15R-silicon carbide, Si-site Ni, on the 3a site, fractional coordinates 0, 0, 0 by r²SCAN with HSE06 band edges -> transition level above valence band (+2/+1) 0.32 eV, transition level below conduction band (+2/+1) 2.53 eV, transition level above valence band (+1/0) 0.81 eV, transition level below conduction band (+1/0) 2.04 eV, transition level above valence band (0/-1) 1.35 eV, transition level below conduction band (0/-1) 1.51 eV
stillwellite-type LaSiBO5 (space group P3_1), B-site Ge by DFT-HSE06 -> transition level above valence band (+1/-1) 3.71 eV, transition level below conduction band (+1/-1) 3.46 eV